In8NbS [P-3m1]
functional: r²SCAN
cell volume (20 atoms): 495.8 Å³

CsCO3 [R-3c]
functional: MS2
cell volume (hexagonal axes): 709.0 Å³
number of atoms in the cell: 30

SnTiSr2O6 [I4/m]
functional: PBE+U
cell volume (20 atoms): 264.7 Å³

BaAg4O3 [Cmcm]
functional: r²SCAN
cell volume (Z = 4): 571.2 Å³